With r2SCAN+U, we obtain for VTcF6 (space group P312) a unit cell volume of 117.6 Å³ and a number of formula units Z of 1. Calculations on N₃Na (space group I4/mcm) with r²SCAN yield a unit cell volume (Z = 4) of 199.0 Å³. With AM05, we obtain for CTa (space group F4̄3m) a unit cell volume of 109.8 Å³, a number of atoms in the cell of 8 and a volume per atom of 13.72 Å³. With r2SCAN+rVV10, we obtain for AgBaGdSSe₂ (space group Cmcm) a unit cell volume of 621.1 Å³ and a number of atoms in the cell of 24. Calculations on Al₅As₄GaSb₂ (space group P3m1) with GGA-PBEsol yield a unit cell volume of 299.4 Å³ and a number of formula units Z of 1. Calculations on Ga₂Sb (space group P6₃/mmc) with HSE yield a unit cell volume of 131.0 Å³ and a number of formula units Z of 2. With GGA-PBEsol, we obtain for CGe₃ (space group P3m1) a unit cell volume (Z = 1) of 67.86 Å³. With GGA-PBEsol, we obtain for LuSiO (space group R-3m) a unit cell volume (hexagonal axes, Z = 6) of 287.6 Å³. With r²SCAN, we obtain for Pd₆Si₅ (space group P2₁/m) a unit cell volume of 329.3 Å³ and a number of atoms in the cell of 22. With r2SCAN+rVV10, we obtain for MoSI (space group P-1) a unit cell volume of 283.8 Å³ and a number of atoms in the cell of 12. Calculations on AgAuPd₂ (space group P2/m) with HSE yield a unit cell volume (Z = 1) of 64.72 Å³. Calculations on SrB2O3(OH)2 (space group P21) with r2SCAN+rVV10 yield a unit cell volume of 174.6 Å³, a number of formula units Z of 2 and a volume per atom of 8.730 Å³. Calculations on GeSSeSr (space group P4/mmm) with r²SCAN yield a unit cell volume (Z = 1) of 103.0 Å³. With r²SCAN, we obtain for FGe₂S₄ (space group P2₁/c) a unit cell volume (56 atoms) of 1408 Å³. With optB88-vdW, we obtain for Hg₂SSe₄TeZn₄ (space group Cm) a unit cell volume of 634.4 Å³ and a number of atoms in the cell of 24. With r²SCAN, we obtain for MoN (space group Pnma) a unit cell volume of 80.48 Å³ and a number of formula units Z of 4. With MACE-MPA-0 (machine-learned potential), we obtain for Al₂CuNi₂Pt (space group Amm2) a unit cell volume (12 atoms) of 154.2 Å³. With r²SCAN, we obtain for Fe₂InSc₂ (space group C2/m) a unit cell volume (10 atoms) of 176.8 Å³. With WC, we obtain for SrCdF4 (space group P4/mmm) a unit cell volume (Z = 1) of 86.41 Å³. Calculations on Ag₂Rb₂SnTe₄ (space group Fmm2) with r2SCAN+rVV10 yield a unit cell volume (36 atoms) of 1196 Å³. With GGA-PBEsol, we obtain for CdO₆SnTiZn (space group R3) a unit cell volume (hexagonal axes) of 347.0 Å³ and a number of atoms in the cell of 30. Calculations on Ga₂S₄Zn (space group Fd3̄m) with r²SCAN yield a unit cell volume (Z = 8) of 1044 Å³ and a volume per atom of 18.64 Å³. With GGA-PBEsol, we obtain for AgFe₈ (space group I4/mmm) a unit cell volume (18 atoms) of 212.4 Å³. Calculations on CaRhSi₄ (space group C2/m) with r²SCAN yield a unit cell volume (24 atoms) of 426.2 Å³. With PET-OMat-S (machine-learned potential), we obtain for AsCr₂Cu₂P (space group P4mm) a unit cell volume of 78.97 Å³ and a number of atoms in the cell of 6. With GGA-PBE, we obtain for Cr₂KO₆Y (space group P4/mmm) a unit cell volume (Z = 1) of 110.0 Å³. With GGA-PBEsol, we obtain for Cu a unit cell volume (4 atoms) of 44.90 Å³. Calculations on FeP₂ (space group Immm) with r²SCAN (remark: doubtful: it relaxed to a cell whose proportions differ from the given one's by over 8%) yield a unit cell volume (Z = 2) of 75.74 Å³. Calculations on CsN₇P₄ (space group Pnma) with r²SCAN yield a unit cell volume (Z = 4) of 589.0 Å³. Calculations on Hf₃O₈W (space group P2/m) with GGA-PBEsol yield a unit cell volume of 145.2 Å³ and a number of formula units Z of 1. With r2SCAN+rVV10, we obtain for CuLaS₂ (space group P2₁/c) a unit cell volume of 326.9 Å³ and a number of atoms in the cell of 16. Calculations on HfPtS₂Se₂ (space group P3m1) with PBE+D3(BJ) yield a unit cell volume (Z = 1) of 131.7 Å³.